{"formula": "LaMgCu17", "sg": "R3m", "xc": "r2SCAN", "field gradient Vzz (La) [×10²¹ V/m²]": 2.81, "field gradient's asymmetry (La)": 0.00, "quadrupole coupling size (La) [MHz]": 14.0, "highest NQR line (La) [MHz]": 2.99, "field gradient Vzz (Mg) [×10²¹ V/m²]": 0.15, "field gradient's asymmetry (Mg)": 0.00}